DFT results

Task: estimate the PBEsol result for InAlSb2 [P-4m2].
Answer: cell volume V 127.3 Å³, number of formula units Z 1 and volume per atom 31.83 Å³

Q: What does revTPSS give for alunite (KAl3(SO4)2(OH)6)?
A: The cell volume V (hexagonal axes, Z = 3) is 749.6 Å³.

Task: estimate the PBEsol result for Hg5Se2Te3 [R3m].
Answer: cell volume V (hexagonal axes) 971.8 Å³ and number of formula units Z 3

Task: estimate the r2SCAN result for La2RuCuH2 [R3m].
Answer: cell volume V (hexagonal axes) 332.5 Å³ and number of formula units Z 3

Task: estimate the PET-OMat-S (machine-learned potential) result for orthorhombic ordered Cd0.75Mg0.25S [Cmmm, No. 65].
Answer: cell volume V (16 atoms) 322.7 Å³

Q: What does EAM (force field) give for cubic Fe12Pd3Pt [Im-3m, No. 229]?
A: The cell volume V is 399.6 Å³ and the number of formula units Z is 2.

Q: What does PBEsol give for Li2TaNbO6 [R3]?
A: The cell volume V (hexagonal axes) is 315.3 Å³, the number of formula units Z is 3 and the volume per atom is 10.51 Å³.

Task: estimate the LDA result for orthorhombic CSiGe2 [Pmm2, No. 25].
Answer: cell volume V (Z = 1) 62.14 Å³

Task: estimate the r2SCAN result for orthorhombic BaLa2Ni3Sn6 [Cmcm, No. 63].
Answer: cell volume V (48 atoms) 1170 Å³ and volume per atom 24.38 Å³

Q: What does r2SCAN+rVV10 give for orthorhombic HgGeSe3 [C222_1, No. 20]?
A: The cell volume V is 552.2 Å³ and the number of formula units Z is 4.

Q: What does PBEsol give for hexagonal Li2AgNbO4 [P-6m2, No. 187]?
A: The cell volume V is 101.9 Å³, the number of formula units Z is 1 and the volume per atom is 12.73 Å³.

Q: What does HSE06 give for AuCu4Mg4 [I4/mmm]?
A: The cell volume V is 285.4 Å³, the number of formula units Z is 2 and the volume per atom is 15.85 Å³.

Task: estimate the r2SCAN result for tetragonal Mn5FeCo4 [P4/mmm, No. 123].
Answer: cell volume V 118.7 Å³ and number of atoms in the cell 10

Q: What does B3LYP give for L12 ZrRh3 [Pm-3m]?
A: The cell volume V is 62.56 Å³ and the number of formula units Z is 1.

Q: What does r2SCAN give for monoclinic CaPt8P2 [C2/m, No. 12]?
A: The cell volume V (Z = 2) is 355.3 Å³ and the volume per atom is 16.15 Å³.

Task: estimate the r2SCAN result for orthorhombic Ca3AsN [Pnma, No. 62].
Answer: cell volume V 426.6 Å³ and number of formula units Z 4

Q: What does MACE-MPA-0 (machine-learned potential) give for monoclinic MgBe3Ge4P8 [C2, No. 5]?
A: The cell volume V (32 atoms) is 602.2 Å³.

Q: What does LDA give for monoclinic Ta2GeP [Pc, No. 7]?
A: The cell volume V is 128.6 Å³ and the number of atoms in the cell is 8.

Task: estimate the PBEsol result for rock-salt potassium fluoride.
Answer: cell volume V 148.8 Å³ and number of formula units Z 4

Q: What does PBE give for rhombohedral bismuth manganese trioxide (BiMnO3) [R3, No. 146] (remark: not the ground state)?
A: The cell volume V (hexagonal axes, Z = 6) is 376.9 Å³ and the volume per atom is 12.56 Å³.

Q: What does PBEsol give for YSc2In3 [P4/mmm]?
A: The cell volume V is 137.3 Å³ and the number of formula units Z is 1.

Q: What does r2SCAN give for tetragonal Ag5InSn2 [I4/mmm, No. 139]?
A: The cell volume V is 318.1 Å³ and the number of atoms in the cell is 16.

Q: What does r2SCAN give for rhombohedral HgCd2O3 [R-3m, No. 166]?
A: The cell volume V (hexagonal axes) is 271.8 Å³ and the number of atoms in the cell is 18.

Task: estimate the PBEsol result for Ga7AlAs8 [P3m1].
Answer: cell volume V (16 atoms) 363.6 Å³